DFT results

Q: What does r2SCAN give for Cu3 Dy3 Sb4 (I-43d, #220)?
A: The mean Bader charge on dysprosium atoms is 1.62 e, the mean Bader charge on copper atoms is -0.48 e and the mean Bader charge on antimony atoms is -0.86 e.

Task: estimate the r2SCAN+rVV10 result for Au1 Rb2 Se4 Ta1 (Fddd, #70).
Answer: mean Bader charge on rubidium atoms 0.82 e, mean Bader charge on gold atoms -0.13 e, mean Bader charge on tantalum atoms 1.77 e and mean Bader charge on selenium atoms -0.82 e

Task: estimate the r2SCAN result for Al1 Fe14 V1 (Cmmm, #65).
Answer: mean Bader charge on vanadium atoms 0.84 e, mean Bader charge on iron atoms -0.15 e and mean Bader charge on aluminum atoms 1.31 e

Task: estimate the r2SCAN result for B2 YbMg.
Answer: mean Bader charge on ytterbium atoms 0.83 e and mean Bader charge on magnesium atoms -0.83 e

Task: estimate the r2SCAN+U result for Fe2 O5 Sr3 (Immm, #71).
Answer: mean Bader charge on strontium atoms 1.56 e, mean Bader charge on iron atoms 1.24 e and mean Bader charge on oxygen atoms -1.43 e

Task: estimate the r2SCAN result for Ga1 Pt3 Sr4 (Pmm2, #25).
Answer: mean Bader charge on strontium atoms 1.34 e, mean Bader charge on platinum atoms -1.57 e and mean Bader charge on gallium atoms -0.63 e

Task: estimate the r2SCAN result for Ge1 La1 Zn11 (C2/m, #12).
Answer: mean Bader charge on lanthanum atoms 1.37 e, mean Bader charge on zinc atoms -0.07 e and mean Bader charge on germanium atoms -0.59 e

Task: estimate the r2SCAN result for CaLaMgIn (F-43m).
Answer: mean Bader charge on calcium atoms 1.29 e, mean Bader charge on lanthanum atoms 0.97 e, mean Bader charge on magnesium atoms -0.32 e and mean Bader charge on indium atoms -1.94 e